Calculated properties

Task: estimate the r2SCAN and HSE06 result for ZnIrF$_{6}$ (P$\bar{3}$1c).
Answer: low-frequency dielectric constant 5.8

Q: What does r2SCAN and r2SCAN+rVV10 give for CuCdAlTe$_{3}$ (Cm)?
A: The low-frequency dielectric constant is 10.6.

Q: What does r2SCAN and r2SCAN+rVV10 give for Ba$_{2}$LaAlS$_{5}$ (Cmc2$_{1}$)?
A: The low-frequency dielectric constant is 11.6.

Q: What does r²SCAN give for CdHgZn$_{2}$S$_{4}$ (I$\bar{4}$2m) (in the MgHgZn$_{2}$S$_{4}$ lattice)?
A: The low-frequency dielectric constant is 10.7.

Q: What does r²SCAN give for NdSbO$_{4}$ (P2$_{1}$/c)?
A: The low-frequency dielectric constant is 14.9.

Q: What does r²SCAN give for NaMg$_{2}$AlS$_{4}$ (I$\bar{4}$2m) ((100)-plane biaxial strain: -2.4%)?
A: The low-frequency dielectric constant is 6.3.

Task: estimate the r²SCAN result for Sc$_{2}$ZnGeO$_{6}$ (R3).
Answer: low-frequency dielectric constant 18.1

Task: estimate the GGA-PBEsol result for ordered Mg$_{0.5}$Cd$_{0.5}$O (R3m) (under an applied pressure of 4 GPa) (remark: doubtful).
Answer: low-frequency dielectric constant 8.3